DFT results

* Ba3YbNb2O9 (space group P-3m1): r²SCAN magnetic moment 0.07 μB per formula unit
* monoclinic (NO2)Cu2F5 (space group C2/c, #15): r2SCAN+rVV10 magnetic moment 0.00 μB per formula unit
* orthorhombic BaBi2V2O9 (space group Cmc21, #36): PBE+U magnetic moment 0.00 μB per formula unit
* tetragonal K2WF6 (space group P42/mnm, #136): r2SCAN+U magnetic moment 2.00 μB per formula unit
* rhombohedral Ca2Co3Au (space group R-3m, #166): r2SCAN+rVV10 (remark: another spin order may be lower) magnetic moment 3.96 μB per formula unit
* rhombohedral NiWF6 (space group R-3, #148): BEEF-vdW magnetic moment 0.00 μB per formula unit
* orthorhombic CrAlSe3 (space group Cmc21, #36): PBEsol0 magnetic moment 3.0 μB per formula unit
* tetragonal Co8Ni23Pd (space group P4/mmm, #123): r²SCAN (remark: the magnetic order is undecided) magnetic moment 32.95 μB per formula unit
* orthorhombic Ba4La(BO3)3Te (space group C2221, #20): r2SCAN+rVV10 magnetic moment 0.00 μB per formula unit
* triclinic MgCo4Te2Se3 (space group P1, #1): HSE (remark: another spin order may be lower) magnetic moment 6.0 μB per formula unit
* monoclinic Y2Co2Ru (space group C2/c, #15): r²SCAN magnetic moment 2.81 μB per formula unit
* monoclinic Cu8ScGa7O16 (space group C2/m, #12): r²SCAN magnetic moment 0.00 μB per formula unit